Calculations on C10H9BrN4S (P-1) with r2SCAN+rVV10 shifted to the HSE06 gap yield a refractive index at 589 nm (at 50° from b) of 1.58, a refractive index at 589 nm (at 31° from a) of 2.01 and a refractive index at 589 nm (at 36° from c) of 2.32. Calculations on HfZr3Fe6Al2 (R3m) with DFT-r2SCAN yield a magnetic moment of 0.00 μB per atom. Calculations on rhombohedral B$_{4}$C with DFT-HSE06 yield an isotropic shear modulus of 190 GPa, an isotropic Young's modulus of 451 GPa, an isotropic Poisson's ratio of 0.187, an elastic constant C11 of 531 GPa, an elastic constant C12 of 119 GPa and an elastic constant C13 of 75.7 GPa. Experiment gives it a shear modulus of 199 GPa (ceramic), a Young's modulus of 450 GPa (rhombohedral, 293 K) and a Poisson's ratio of 0.188 (ceramic, 298 K, hot-pressed, 97% purity, about 99% dense, unstressed, ultrasonic pulse-echo). With DFT-r2SCAN, we obtain for Nb$_{20}$ScGdLi$_{2}$O$_{32}$ (No. 1) a theoretical band gap of 0.52 eV. Calculations on Pt$_{9}$Hf$_{2}$Sc (No. 123) with DFT-r2SCAN yield a nearest neighbours (Hf–Pt) of 2.80 Å, a nearest neighbours (Pt–Pt) of 2.82 Å and a nearest neighbours (Sc–Pt) of 2.83 Å. Calculations on Ir$_{2}$LiGe$_{2}$ (No. 139) with DFT-PBEsol yield a volume of 16.9 Å³ per atom. With DFT-r2SCAN, we obtain for S on O's site next to Ti on Hf's site in monoclinic HfO2 (P21/c) (remark: S_O–Ti_Hf(+6) may not be converged; the host may rearrange around S_O–Ti_Hf(+6)) a transition level above valence band (+6/+4) of 0.05 eV. With DFT-HSE06, we obtain for ordered Ga$_{0.5}$Al$_{0.5}$Br$_{2}$ (No. 52) a theoretical band gap of 4.64 eV. With DFT-r2SCAN, we obtain for Cu$_{5}$RhNi$_{2}$ (No. 12) a mean Bader basin volume (Ni) of 11.2 Å³, a mean Bader basin volume (Rh) of 15.0 Å³ and a mean Bader basin volume (Cu) of 11.0 Å³. Calculations on RhHoSi (No. 62) with DFT-r2SCAN yield a shear modulus of 68.2 GPa, a Young's modulus of 175 GPa, a Poisson ratio of 0.29, a density of 9.28 g/cm³, a hydrostatic bulk modulus of 137 GPa and a universal anisotropy index of 0.63. Calculations on Ca3Se2S (Immm) with r2SCAN+rVV10 yield a nearest neighbours (Ca–S) of 2.86 Å and a nearest neighbours (Ca–Se) of 2.92 Å. With r2SCAN+rVV10 with HSE06 band edges, we obtain for W(110) in contact with bixbyite-type In$_{2}$O$_{3}$(110) (remark: the interface didn't stay intact) an electron barrier of -0.39 eV. Calculations on CaYAuSe3 (Cmcm) with DFT-r2SCAN yield a volume of 24.3 Å³ per atom. With DFT-r2SCAN, we obtain for NiCu3 (Cmmm) a superconducting temperature at other mu star (0.10) of 0.00 K and a superconducting temperature at other mu star (0.16) of 0.00 K. With DFT-r2SCAN, we obtain for Y$_{4}$GeSe$_{3}$ (No. 139) a bulk modulus of 79 GPa. Calculations on C$_{2}$H$_{7}$FeO$_{8}$P (No. 14) with r2SCAN+U+rVV10 yield an electron mass (at 5° from the normal to the bc plane) of 8.7 m_e and an electron mass (at 5° from c) of 35 m_e. With r2SCAN with spin–orbit coupling, we obtain for holes in Hf2N2Se (P63/mmc) (remark: The undoped crystal's own electrons and holes change the coefficient by 10 μV/K or more up to 10¹⁸ per cm³ at 900 K, and the second set's often at heavier doping and lower temperature too. Those values hang on the gap, and on giving electrons and holes the same relaxation time. r2SCAN usually makes a gap too narrow) a Seebeck coefficient at 900 K (doping 1e+18 per cm³) of 508 μV/K, a Seebeck coefficient at 900 K (doping 1e+19 per cm³) of 417 μV/K, a Seebeck coefficient at 900 K (doping 1e+20 per cm³) of 234 μV/K and a Seebeck coefficient at 900 K (doping 1e+21 per cm³) of 98 μV/K. Calculations on Cu$_{5}$Ca (No. 216) with DFT-HSE06 yield a theoretical band gap of 0.00 eV. With DD-r2SCANH, we obtain for AlAg$_{2}$BTe$_{2}$Se$_{2}$ (No. 5) a theoretical band gap of 2.21 eV. Calculations on Cd2GeSiAs4 (I-4) with r2SCAN+rVV10 yield a magnetic moment of 0.00 μB per atom. Calculations on Tm3Cu4Sn4 (Immm) with DFT-r2SCAN yield a reflectance (450 nm) of 50 %, a reflectance (550 nm) of 47 %, a reflectance (633 nm) of 48 % and a reflectance (650 nm) of 50 %. Calculations on γ-PbGe$_{4}$O$_{9}$ (+2.4% strain applied along the [100] axis) with DFT-r2SCAN yield a theoretical band gap of 4.27 eV. Calculations on AuPt$_{3}$Ba$_{2}$Ge$_{4}$ (No. 115) with DFT-r2SCAN yield a mean Bader charge (Ba) of 1.30 e, a mean Bader charge (Pt) of -1.00 e, a mean Bader charge (Au) of -0.63 e and a mean Bader charge (Ge) of 0.26 e. Calculations on melt-quenched amorphous Zr-Ta (34 at.% Ta, balance Zr) with DFT-r2SCAN (remark: a learned potential made the glass; some cells are partly ordered; this method failed its lab check) yield a total thermal conductivity at 300 K of 5.87 W/(m K), an electronic thermal conductivity at 300 K of 5.36 W/(m K) and a vibrational thermal conductivity at 300 K of 0.52 W/(m K). With HSEsol, we obtain for La2ZrS5 (Pnma) a theoretical band gap of 1.76 eV. Calculations on layered perovskite Nb$_{2}$Sr$_{2}$O$_{7}$ (No. 36) with DFT-r2SCAN yield a strongest Raman line of 56 cm-1, a strongest Raman line percent of area of 15, a strongest Raman line efficiency of 370 ×10⁻⁹ per cm per sr, a total Raman efficiency of 2500 ×10⁻⁹ per cm per sr and a mean electronic permittivity of 4.36. Calculations on CuAu-I ordered In$_{0.5}$Ga$_{0.5}$As with DFT-r2SCAN yield a band gap's slope at 300 K of -0.30 meV/K, a band gap's zero point shift of -47 meV, a band gap's shift at 300 K of -108 meV, a band gap's change from 0 to 300 K of -61 meV and a mean electronic permittivity of 12.60. With DFT-r2SCAN, we obtain for Cu$_{4}$Si (No. 87) a colour CIELAB (L*) of 77, a colour CIELAB (a*) of 11, a colour CIELAB (b*) of 1 and a colour CIELAB (C*) of 11. With r2SCAN+rVV10, we obtain for Br$_{4}$NaTe (Cccm, No. 66) a reflectance (450 nm) of 30 %, a reflectance (550 nm) of 32 %, a reflectance (633 nm) of 47 % and a reflectance (650 nm) of 50 %. With r2SCAN+rVV10, we obtain for C6H4B2O4 (Pbca) an electron mass (along c) of 4.3 m_e and an electron mass (along a) of 9.2 m_e. With HSEsol, we obtain for Ga$_{16}$CdSr$_{7}$Te$_{16}$Se$_{16}$ (No. 3) a magnetic moment of 0.00 μB per atom. With r2SCAN+U, we obtain for CrAl$_{3}$Zn$_{2}$O$_{8}$ (No. 166) (at 600 kelvin) a median free path (heat carriers) of 48 nm, a median speed (heat carriers) of 4.4 km/s and a median lifetime (heat carriers) of 9.4 ps.